Calculated properties

Formula  Space group  Method  Energy offset between the first and second valence bands [eV]
orthorhombic ClO$_2$  Pbca  r2SCAN+rVV10  0.12
trigonal SrCaAg$_2$P$_2$ (strontium calcium silver phosphide)  P$\bar{3}$m1  DFT-r2SCAN  0.00
orthorhombic (H$_3$O)F  Pnma  r2SCAN+rVV10  0.00
monoclinic Li$_3$Ba$_2$NbN$_4$ (lithium barium niobium nitride)  C2/c  DFT-r2SCAN  0.00
monoclinic CaSc$_2$Se$_4$ (calcium scandium selenide)  P2/m  r2SCAN+rVV10  0.03
orthorhombic Rb$_3$BrCl$_2$  Immm  r2SCAN+rVV10  0.00
SrAsH  P21/m  DFT-r2SCAN  0.00
tetragonal Rb$_4$SeS  P4/mmm  r2SCAN+rVV10  0.00
monoclinic C$_{17}$H$_{10}$N$_4$O$_5$  C2/c  r2SCAN+rVV10  0.00
triclinic C$_{20}$H$_{18}$Br$_2$O$_4$  P$\bar{1}$  r2SCAN+rVV10  0.41
Rb2AgInF6  Fm-3m  DFT-r2SCAN  0.00
NaZn4AsP2  R-3m  DFT-r2SCAN  0.00
tetragonal K$_2$BaSbH  P4/mmm  r2SCAN+rVV10  0.00
tetragonal intermetallic RbPb  I4$_1$/acd  DFT-r2SCAN  0.21
orthorhombic MgB$_7$ (magnesium boride)  Imma  DFT-r2SCAN  0.00
monoclinic Sr$_2$TiO$_4$ (strontium titanium oxide)  P2$_1$/c  DFT-r2SCAN  0.00
Ag3PbF7  Cm  DFT-r2SCAN  0.00
monoclinic RaSr$_4$Se$_5$ (radium strontium selenide)  C2/m  r2SCAN+rVV10  0.00
trigonal NaIrTl$_2$H$_6$ (sodium iridium thallium hydride)  P$\bar{3}$m1  DFT-r2SCAN  0.00
triclinic SeF  P1  r2SCAN+rVV10  0.24
monoclinic C$_6$H$_{12}$ClNO$_2$  P2$_1$  r2SCAN+rVV10  0.00
trigonal SrAlSnH (strontium aluminum tin hydride)  P3m1  DFT-r2SCAN  0.00
orthorhombic Ag$_4$Cl$_3$F  Pmmn  DFT-r2SCAN  0.00
orthorhombic Rb$_5$TaTl$_2$As$_4$ (rubidium tantalum thallium arsenide)  Pnma  r2SCAN+rVV10  0.00